Task: estimate the r²SCAN+rVV10 result for KTlBeBr4 (space group P21/m, #11).
Answer: V_zz(K) -1.19 ×10²¹ V/m², K-site field-gradient asymmetry parameter 0.64, abs(C_Q) for K 1.74 MHz, highest zero-field quadrupole resonance frequency of the K nuclei 0.926 MHz, V_zz(Tl) 1.93 ×10²¹ V/m² and Tl-site field-gradient asymmetry parameter 0.26